{"formula": "monoclinic HfZrGe₂O₈", "sg": "Pm, no. 6", "xc": "DFT-PBE", "conventional cell volume (12 atoms) [Å³]": 136.0}
{"formula": "monoclinic Mn₂RhS₄", "sg": "C2/m, no. 12", "xc": "DFT-r2SCAN", "cell volume (Z = 2) [Å³]": 234.9}
{"formula": "orthorhombic Ca₄SSe₃", "sg": "Cmmm, no. 65", "xc": "DFT-HSE06", "unit cell volume [Å³]": 407.5, "number of formula units Z": 2, "volume per atom [Å³]": 25.47}
{"formula": "orthorhombic Y₂TaN₃O", "sg": "Immm, no. 71", "xc": "DFT-HSE06", "unit-cell volume (Z = 2) [Å³]": 188.6}
{"formula": "HfZrO4", "sg": "P21/c", "xc": "MACE-MPA-0 (machine-learned potential)", "volume of the unit cell [Å³]": 156.4, "number of atoms in the cell": 12}
{"formula": "rhombohedral Pd₅Ni", "sg": "R32, no. 155", "xc": "MEAM (force field)", "volume of the unit cell (hexagonal axes, 18 atoms) [Å³]": 256.8}
{"formula": "zinc-blende boron phosphide", "xc": "PET-OMat-S (machine-learned potential)", "cell volume V [Å³]": 93.93, "number of formula units Z": 4, "volume per atom [Å³]": 11.74}
{"formula": "SnGeSe4", "sg": "P-3m1", "xc": "r²SCAN+D3(BJ)", "volume of the unit cell [Å³]": 147.3, "number of atoms in the cell": 6, "volume per atom [Å³]": 24.55}
{"formula": "orthorhombic CrCo₂", "sg": "Fmmm, no. 69", "xc": "DFT-PBEsol", "remark": "doubtful: it relaxed to a cell whose proportions differ from the given one's by over 8%", "unit cell volume [Å³]": 123.4, "number of atoms in the cell": 12}
{"formula": "HfZn", "sg": "P4/mmm", "xc": "PET-MAD-S 1.6 (machine-learned potential)", "unit cell volume (Z = 1) [Å³]": 35.19, "volume per atom [Å³]": 17.60}
{"formula": "trigonal MgCd₃STe₃", "sg": "P3m1, no. 156", "xc": "DFT-r2SCAN", "unit cell volume (8 atoms) [Å³]": 256.3}
{"formula": "tetragonal Cs₂TeF₄", "sg": "P4/mmm, no. 123", "xc": "r²SCAN+rVV10", "unit cell volume (7 atoms) [Å³]": 180.2}